Within r2SCAN meta-GGA, rhombohedral Pd₃RhAs₈ (R3̄) is found to have a bulk modulus of 128 GPa.

Within rev-vdW-DF2, tetragonal barium triselenide (P4/mbm) is found to have a bulk modulus of 45 GPa.

hexagonal RhV₃Ta₂ (P6₃/mmc) was studied in r2SCAN meta-GGA, where its bulk modulus equals 231 GPa.

monoclinic Ga₂TlKS₄ (C2/c) was studied in r²SCAN+rVV10, where its bulk modulus equals 37 GPa.

monoclinic Sn₄AuAg₂ (C2/m) was studied in r2SCAN meta-GGA, where its bulk modulus equals 69 GPa.

tetragonal Zn₃CuNi₂ (P4/mmm) was studied in r2SCAN meta-GGA, where its bulk modulus equals 155 GPa.

tetragonal Zn₄CdS₄Se (I4̄m2) was studied in DFT-LDA, where its bulk modulus equals 79 GPa.

Within r2SCAN meta-GGA, cubic BiInPt (F4̄3m) is found to have a bulk modulus of 96 GPa.

Within r2SCAN meta-GGA, tetragonal SnMg₂SiN₄ (I4̄2m) is found to have a bulk modulus of 164 GPa.

rhombohedral InFeF₆ (R3̄) was studied in MACE-MPA-0 (machine-learned potential) (remark: not the ground state), where its bulk modulus equals 22 GPa.

Within r2SCAN meta-GGA, tetragonal Ga₄Ir₃Rh (P4/mmm) is found to have a bulk modulus of 236 GPa.

tetragonal Zn₂V (I4/mmm) was studied in r²SCAN+rVV10, where its bulk modulus equals 117 GPa.

hexagonal Rh₆CaAs₄ (P6̄m2) was studied in r2SCAN meta-GGA, where its bulk modulus equals 186 GPa.

hexagonal strontium aluminate (P6₁22) was studied in r2SCAN meta-GGA, where its bulk modulus equals 96 GPa.

Within DFT (PBEsol), monoclinic Al₂Ga₂InAs₅ (Cm) is found to have a bulk modulus of 67 GPa.

tetragonal Cd₄MgSTe₄ (I4̄m2) was studied in SevenNet-l3i5 (machine-learned potential), where its bulk modulus equals 37 GPa.

Within r2SCAN meta-GGA, monoclinic ordered W₀.₇₅Mo₀.₂₅ (P2/m) is found to have a bulk modulus of 309 GPa.

Within DFT (PBEsol), tetragonal GaAu₃Ba (I4mm) is found to have a bulk modulus of 78 GPa.

orthorhombic antimony pentaselenide (Fdd2) was studied in r²SCAN+rVV10, where its bulk modulus equals 18 GPa.

ZrSbN3 (R3c) was studied in r2SCAN meta-GGA, where its bulk modulus equals 193 GPa.

orthorhombic TiTl₂O₃ (Pnma) was studied in r2SCAN meta-GGA, where its bulk modulus equals 26 GPa.

FeGeO3 clinopyroxene (C2/c) was studied in r²SCAN+U, where its bulk modulus equals 125 GPa. In the lab, FeGeO3 (phase not stated) shows a bulk modulus of 90 GPa.

rhombohedral InZnMgBiO₆ (R3) was studied in r2SCAN meta-GGA, where its bulk modulus equals 149 GPa.

tetragonal ZnY₂Si₂ (P4/mbm) was studied in r2SCAN meta-GGA, where its bulk modulus equals 86 GPa.

Within r²SCAN+rVV10, monoclinic Cu₂CsIBrCl (P2₁/m) is found to have a bulk modulus of 19 GPa.

tetragonal CrAl₂S₄ (I4̄) was studied in r2SCAN meta-GGA, where its bulk modulus equals 44 GPa.

Within r2SCAN meta-GGA, BaSb2 (P21/m) is found to have a bulk modulus of 32 GPa.

LuHf2Pt3Sn2Bi (P-4m2) was studied in r2SCAN meta-GGA, where its bulk modulus equals 133 GPa.

Within r2SCAN meta-GGA, La2Pd3CuSi4 (P-4m2) is found to have a bulk modulus of 125 GPa.

Mn4P6ON12 (I-43m) was studied in r2SCAN meta-GGA, where its bulk modulus equals 158 GPa.

orthorhombic Fe₂MnGe₃ (Cmmm) was studied in HSE06 hybrid DFT (remark: doubtful), where its bulk modulus equals 86 GPa.

rhombohedral TiNaSe₂ (R3̄m) was studied in r2SCAN meta-GGA, where its bulk modulus equals 52 GPa.